DFT results

When trigonal Ta2NbCN2 [P3m1, #156] is calculated with SevenNet-l3i5 (machine-learned potential), the volume of the unit cell is 67.20 Å³ and the number of atoms in the cell is 6.

When rhombohedral V3Mo2 [R-3m, #166] is calculated with SevenNet-0 (machine-learned potential), the unit cell volume (hexagonal axes) is 215.7 Å³, the number of formula units Z is 3 and the volume per atom is 14.38 Å³.